First-principles data

1. LiCdPdF6 in #102: HSE06 computed smallest direct gap 2.47 eV
2. chalcopyrite copper aluminium disulphide in #122, aluminum-site chromium, 1 out of 10: PBEsol+U net spin magnetic moment per cell 3 μ_B, largest local spin magnetic moment μ_spin 3.339 μ_B
3. rock-salt tantalum(IV) carbide: anisotropic Eliashberg theory in PBEsol anisotropic Eliashberg T_c 7.6 K; vs experiment: superconducting temperature 10.35 K (B1 (NaCl type), about 0% nonmetal vacancies)
4. zinc aluminate spinel in #227, T/K = 600: r2SCAN size of cubic forces relative to harmonic forces in per cent for classical thermal motion 17, four-phonon share of heat-carrying phonon scattering in per cent 6, wave-like tunneling share of κ_L in percent 8
5. TaW3Se8 in #25, (010)-plane biaxial strain: +0.8%: optB88-vdW DOS within ~0.4 eV of E_F 0.286 states/eV per atom
6. ZnSbP in #160: LDA (VWN) DOS within ~0.2 eV of E_F 0.292 states/eV per atom, ⟨v_F⟩ 9.614 10⁵ m/s
7. Hf2ZrNbN4 in #123, neutral nitrogen vacancy (next to 2 Hf, 2 Nb and 2 Zr), vs. pure elements, 32 atoms/cell: r2SCAN (remark: doubtful) ΔE_f 2.48 eV
8. Ra2PrBiO6 in #148: r2SCAN shifted to the HSE06 gap (remark: 4f levels left out) absorption threshold for vertical transitions at α = 1 μm⁻¹ 4.12 eV, computed excess of the optical onset over the energy gap 0.51 eV, absorption threshold for vertical transitions at α = 10 μm⁻¹ 4.36 eV, direct absorption coefficient at 589 nm 0.00 per μm, ideal solar conversion efficiency of a 0.5 micron thick PV cell without phonon-assisted absorption 0.1 %
9. Na2PdS2 in Cmc21: r2SCAN mean atoms-in-molecules (AIM) basin volume for Na 9.5 Å³, mean atoms-in-molecules (AIM) basin volume for Pd 21.5 Å³, mean atoms-in-molecules (AIM) basin volume for S 29.6 Å³
10. Cd3Te2S in #156: HSE06 + spin-orbit coupling intrinsic a-axis thermopower at 600 K -133 μV K⁻¹, intrinsic a-axis thermopower at 900 K -111 μV K⁻¹, intrinsic S_cc(600 K) -685 μV K⁻¹, intrinsic S_cc(900 K) -498 μV K⁻¹
11. Ti4VRu5 in #123: r2SCAN K_0 233 GPa
12. C34H30N2NiO12 in P-1: r2SCAN+rVV10 modulus of rigidity 11.8 GPa, Young's modulus E 30.4 GPa, Poisson's coefficient ν 0.29, mass per unit volume 1.58 g/cm^3, bulk modulus under hydrostatic loading 19.2 GPa, Ranganathan–Ostoja-Starzewski anisotropy index 6.6